crystal; space group; theory; result
Ni3Sb; I4/mmm; MS-PBEl; conventional cell volume (Z = 2) 100.1 Å³
tetragonal KLaNaO5Ta; P4/nmm, no. 129; r2SCANh; "conventional cell volume 277.2 Å³; number of atoms in the cell 18"
monoclinic As5Sc6Se; C2/m, no. 12; GGA-PBEsol; conventional cell volume (Z = 2) 474.6 Å³
tetragonal IrRu; I41/amd, no. 141; r²SCAN; "conventional cell volume 110.8 Å³; number of formula units Z 4"
orthorhombic Al2InSb3; Imm2, no. 44; r2SCAN+rVV10; "conventional cell volume 370.1 Å³; number of atoms in the cell 12; volume per atom 30.84 Å³"
ZrSiCSn; P3m1; LDA; "conventional cell volume 209.0 Å³; number of atoms in the cell 12; volume per atom 17.42 Å³"
tetragonal BaGa6Ir; P4/mmm, no. 123; GGA-PBEsol; "conventional cell volume 157.0 Å³; number of formula units Z 1"
orthorhombic InPt2Sb; Pmn21, no. 31; GGA-PBEsol; "conventional cell volume 153.7 Å³; number of formula units Z 2; volume per atom 19.21 Å³"
trigonal GeMg3O6Zn2; P3m1, no. 156; GGA-PBEsol; conventional cell volume (Z = 1) 149.8 Å³
trigonal HgS4Zn3; P3m1, no. 156; CHGNet 0.3.0 (machine-learned potential); "conventional cell volume 174.6 Å³; number of formula units Z 1"
rhombohedral sodium yttrium oxide (NaYO2); R-3m, no. 166; PET-OMAD-S (machine-learned potential); "conventional cell volume (hexagonal axes) 164.3 Å³; number of formula units Z 3"
tetragonal CoRhZr4; I422, no. 97; PET-OMat-S (machine-learned potential); conventional cell volume (Z = 2) 231.4 Å³
trigonal NaSe4Ti2V; P-3m1, no. 164; r2SCAN+rVV10; "conventional cell volume (Z = 1) 158.5 Å³; volume per atom 19.81 Å³"
monoclinic Cu4O2SSe; P2, no. 3; PET-OMat-S (machine-learned potential); "conventional cell volume 118.2 Å³; number of formula units Z 1"
rhombohedral Ge2Sn3; R-3m, no. 166; GFN1-xTB (tight binding); "conventional cell volume (hexagonal axes) 885.0 Å³; number of formula units Z 6"
hexagonal Al3GaPd2Sc3; P-6, no. 174; GGA-PBEsol; "conventional cell volume 156.4 Å³; number of formula units Z 1; volume per atom 17.37 Å³"